With r2SCAN, we obtain for Sr2PdCu3Ge4 (P-4m2) a states at the Fermi level of 0.44 per eV per atom.
Calculations on Fe3Mn (Fm-3m) with r2SCAN yield a states at the Fermi level of 0.85 per eV per atom.